Calculated properties

Ni2PtSe6 (C2/m, #12) / r2SCAN+rVV10 / hyperbolic bandwidth: 0.00 eV / absorptive part ε2 of the interband dielectric function averaged from 800 to 2500 nm: 32
Zr5CuAl2 (Pbam, #55) / DFT (r2SCAN) / hyperbolic bandwidth: 0.00 eV / absorptive part ε2 of the interband dielectric function averaged from 800 to 2500 nm: 43
Y4RuIr3 (I4/mmm, #139) / DFT (r2SCAN) / hyperbolic bandwidth: 0.00 eV / absorptive part ε2 of the interband dielectric function averaged from 800 to 2500 nm: 44
YMgAu2Ga2 (P-3m1) / DFT (r2SCAN) / hyperbolic bandwidth: 0.00 eV / absorptive part ε2 of the interband dielectric function averaged from 800 to 2500 nm: 29
NiPd6Pt (P4/mmm) / DFT (r2SCAN) / hyperbolic bandwidth: 0.00 eV / absorptive part ε2 of the interband dielectric function averaged from 800 to 2500 nm: 52
VRuRh6 (P4/mmm, #123) / DFT (r2SCAN) / hyperbolic bandwidth: 0.00 eV / absorptive part ε2 of the interband dielectric function averaged from 800 to 2500 nm: 97
Nb12RuAl3 (Pmmm, #47) / DFT (r2SCAN) / hyperbolic bandwidth: 0.00 eV / absorptive part ε2 of the interband dielectric function averaged from 800 to 2500 nm: 65
Mg2PdZnGa (P21/m) / DFT (r2SCAN) / hyperbolic bandwidth: 0.00 eV / absorptive part ε2 of the interband dielectric function averaged from 800 to 2500 nm: 55
La2ScPd2 (P4/mbm, #127) / DFT (r2SCAN) / hyperbolic bandwidth: 0.00 eV / absorptive part ε2 of the interband dielectric function averaged from 800 to 2500 nm: 39
MgCu2Zn10 (Fmmm, #69) / DFT (r2SCAN) / hyperbolic bandwidth: 0.00 eV / absorptive part ε2 of the interband dielectric function averaged from 800 to 2500 nm: 72
CaIr (P63/mmc) / DFT (r2SCAN) / hyperbolic bandwidth: 0.93 eV / absorptive part ε2 of the interband dielectric function averaged from 800 to 2500 nm: 5.1
Y3Mg3Pd2Al (P-62m) / DFT (r2SCAN) / hyperbolic bandwidth: 0.00 eV / absorptive part ε2 of the interband dielectric function averaged from 800 to 2500 nm: 38
ZnNiTe (R3m, #160) / r2SCAN+rVV10 / hyperbolic bandwidth: 0.25 eV / absorptive part ε2 of the interband dielectric function averaged from 800 to 2500 nm: 13
Ta7Mo (Cmmm, #65) / DFT (r2SCAN) / hyperbolic bandwidth: 0.00 eV / absorptive part ε2 of the interband dielectric function averaged from 800 to 2500 nm: 23
La3AgN (Cmcm, #63) / r2SCAN+rVV10 / hyperbolic bandwidth: 0.00 eV / absorptive part ε2 of the interband dielectric function averaged from 800 to 2500 nm: 37
LaNi3AuGa (P2/m, #10) / DFT (r2SCAN) / hyperbolic bandwidth: 0.00 eV / absorptive part ε2 of the interband dielectric function averaged from 800 to 2500 nm: 43